{"compound": "Sc2RuCu", "space_group": "P4/mmm, no. 123", "method": "RPA on RPBE's orbitals, for r²SCAN+rVV10's lowest face", "surface energy γ (RPA) [J/m^2]": 1.55}